Calculated properties

CuCdZn5O7 (space group No. 160) | PBEsol | volume of the unit cell (hexagonal axes, Z = 3) 516.0 Å³
Hf2ZrSnS8 (space group C2/m) | rev-vdW-DF2 | volume of the unit cell (Z = 4) 1081 Å³ | volume per atom 22.53 Å³
GeSiO4 (space group No. 15) | HSEsol | volume of the unit cell 579.8 Å³ | number of formula units Z 8 | volume per atom 12.08 Å³
CaOsRuO6 (space group No. 149) | MACE-MPA-0 (machine-learned potential) | volume of the unit cell 119.8 Å³ | number of formula units Z 1
AlAsO4 (space group P3121) | r2SCAN+rVV10 | volume of the unit cell 239.8 Å³ | number of atoms in the cell 18
MgCd2ZnSe4 (space group No. 160) | LDA | volume of the unit cell (hexagonal axes) 609.6 Å³ | number of formula units Z 3
ordered Sr0.5Ca0.5AgAs (space group No. 164) | r²SCAN | volume of the unit cell 141.4 Å³ | number of atoms in the cell 6
NiAs-type MnAs | PBE | volume of the unit cell (4 atoms) 63.80 Å³
HfZrGeSiO8 (space group I-4) | r2SCAN+D3(BJ) | volume of the unit cell 240.6 Å³ | number of formula units Z 2
HgBe3S3Se (space group No. 160) | r2SCAN+D3(BJ) | volume of the unit cell (hexagonal axes) 415.6 Å³ | number of formula units Z 3 | volume per atom 17.32 Å³
Ba2AuScO4 (space group No. 123) | r²SCAN | volume of the unit cell 141.9 Å³ | number of atoms in the cell 8
Ga2GeS (space group No. 122) | r²SCAN | volume of the unit cell 353.1 Å³ | number of atoms in the cell 16
MgCu2GeTeSe3 (space group No. 8) | PET-OMAD-S (machine-learned potential) | volume of the unit cell (16 atoms) 376.9 Å³
TiGeO4 (space group No. 113) | r²SCAN | volume of the unit cell 118.9 Å³ | number of atoms in the cell 12 | volume per atom 9.906 Å³
HfIr (space group No. 63) | r²SCAN | volume of the unit cell 285.3 Å³ | number of atoms in the cell 16 | volume per atom 17.83 Å³
Hf5Al2C3 (space group R-3m) | PBE | volume of the unit cell (hexagonal axes) 477.3 Å³ | number of atoms in the cell 30
ZrPtSi (space group P-62m) | BLYP | volume of the unit cell 157.9 Å³ | number of atoms in the cell 9
EuCu4As2 (space group R-3m) | r2SCAN+rVV10 | volume of the unit cell (hexagonal axes) 334.5 Å³ | number of formula units Z 3
NaGaNpO5 (space group No. 15) | r²SCAN | volume of the unit cell (Z = 4) 456.6 Å³ | volume per atom 14.27 Å³
BaS2 (space group No. 140) | r²SCAN | volume of the unit cell 332.3 Å³ | number of formula units Z 4
Na2AgScCl6 (space group No. 148) | BEEF-vdW | volume of the unit cell (hexagonal axes) 769.0 Å³ | number of formula units Z 3
pyroxene-type BiGaO3 | HSE06 | volume of the unit cell (Z = 4) 280.4 Å³ | volume per atom 14.02 Å³
Pb15PdZr4Ti12O48 (space group No. 8) | r2SCANh | volume of the unit cell (160 atoms) 2141 Å³
Cs2Th2Te5 (space group No. 64) | r2SCAN+rVV10 | volume of the unit cell 1407 Å³ | number of atoms in the cell 36 | volume per atom 39.09 Å³